Calculated properties

Mn5Co6Ga intermetallic (Cmmm) / DFT-r2SCAN / slope of ln(magnetic moment) vs. ln(volume) 0.36 / B 200 GPa
bismuth copper neptunium oxide BiCuNpO6 (Cc) / r²SCAN+U / E_hull 90 meV/atom / ρ 8.04 g cm⁻³ / formation energy with SOC -1.873 eV atom⁻¹
NiAs-type MgTe (P63/mmc), +1.5% biaxial strain in the (0001) plane / PET-MAD-S 1.6 (machine-learned potential) / strain energy 4.074 meV/atom / mean in-plane stress (negative in compression) 1.624 GPa
hafnium aluminum silicide HfAl2Si (I-4m2) / DFT-r2SCAN / ρ 6.745 g cm⁻³ / average nearest-neighbor distance 2.743 angstrom / unit-cell parameter a 3.880 angstrom / unit-cell parameter c 8.523 angstrom / avg. NN distance at the Hf site (12 neighbors) 2.836 angstrom
Co2Sn3 intermetallic (P-4c2) / DFT (LDA) (remark: doubtful) / spin polarization around the Fermi energy -6.56 % / maximum local spin moment 0.385 Bohr magnetons
Pb4GeS2Se3 (R-3m) / PET-OMat-S (machine-learned potential) / polycrystalline shear modulus in the Voigt-Reuss-Hill approximation 26.02 GPa / modulus of elasticity (Hill average) 66.04 GPa / second-order elastic constant C11 78.97 GPa / second-order elastic constant C12 24.10 GPa / second-order elastic constant C13 38.03 GPa / second-order elastic constant C33 71.48 GPa
Mn3Pt intermetallic (P63/mmc) / SCAN+rVV10 (remark: doubtful: it includes the strain energy of another functional's geometry) / formation energy per atom 0.0 eV atom⁻¹
ZrPdSi (Pnma) / DFT-r2SCAN / ρλ along the worst axis 193 ×10⁻¹⁶ Ω m²
scandium aluminum nitride ScAlN2 (Pmc21) / r²SCANh / calculated energy band gap 2.8 eV
MnGa(AsO4)2 (C2/c) / DFT-HSE06 / net spin moment 0.3 μB per atom
Zn2Al2O5 (R3m) / an optimally tuned hybrid (PBE-based, with a spin-orbit correction) / calculated difference between the minimum direct gap and the fundamental gap with the optimally tuned hybrid functional 0.00 eV
Sn5GeAs6 (Cm) / HSE06+D3(BJ) / calculated energy band gap 0.6 eV
CuAlCOCl4 (P-1), negative charge carriers (e⁻) / r²SCAN+SOC (remark: The electrons are so heavy that they may hop rather than move in bands, which the calculation assumes) / Seebeck coefficient α for a doping density of 1e+18/cm³ at room temperature -780 μV/K / Seebeck coefficient α for a doping density of 1e+19/cm³ at room temperature -581 μV/K / Seebeck coefficient α for a doping density of 1e+20/cm³ at room temperature -383 μV/K / Seebeck coefficient α for a doping density of 1e+21/cm³ at room temperature -184 μV/K
Ti6Co4Si3Ge3 (Amm2), with the lattice vectors of Hf6Co4Si3Ge3 / DFT-r2SCAN / average nearest-neighbor distance 2.455 angstrom / average distance from the Ti site to its first coordination shell 3.039 angstrom
Ca3Pd intermetallic (Cmcm) / DFT-r2SCAN / electric field gradient (EFG) Vzz at palladium nuclei 4.04 ×10²¹ V/m² / (Vxx − Vyy)/Vzz at the Pd site 0.41 / modulus of the palladium nuclear quadrupole coupling e²Qq/h 64.5 MHz / max. NQR freq. (Pd) 18.7 MHz
silver arsenide Ag2As3 (C2/m) / DFT-r2SCAN / effective mass of holes in a direction inclined at 2° to [101] 0.39 m₀ / m*h,b 0.95 m₀ / effective mass of holes in a direction inclined at 11° to [10−1] 1.3 m₀
HfCu2 intermetallic (P6/mmm) / rSCAN / calculated energy band gap 0.0 eV
lanthanum manganese carbide LaMnC (P4/nmm) / r²SCAN+rVV10 / real part of the dielectric constant at a wavelength of 633 nm -3.0 / ε″(633 nm) 15
LN-type zinc metastannate / SevenNet-0+D3(BJ) (machine-learned potential) / volume 12 Å³/atom
V4Ni intermetallic (C2/m) / DFT-HSE06 / calculated energy band gap 0.0 eV
silver gallium iodide AgGaI4 (I-4), P = 3 GPa / r²SCAN+D3(BJ)-ATM / lowest zone-center optical phonon frequency (negative if imaginary) 39.72 1/cm / mean clamped-ion dielectric constant 5.002 / mean long-wavelength refractive index 2.236 / Δn (ne − no) 0.018
nickel gallium telluride Ni9Ga2Te (P4/mmm) / DFT-r2SCAN / volume 12 Å³/atom
Rh2Pt intermetallic (Immm) / DFT-r2SCAN / absorption cross section per particle volume (C_abs/V) for a small sphere immersed in water, 400 to 700 nm 7.1 μm²/μm³ / absorption cross section per particle volume (C_abs/V) for a small sphere immersed in water, 700 to 1350 nm 1.5 μm²/μm³
InAsO4 (indium arsenate) (Cmcm) / DFT-r2SCAN / electron Fröhlich coupling constant 1.68 / electron-polaron binding energy Eb 93 meV / polaronic electron mass 0.42 m₀ / Frohlich coupling strength for holes 4.18 / polaron binding energy Ep (holes) 244 meV / effective longitudinal optical phonon frequency 54 meV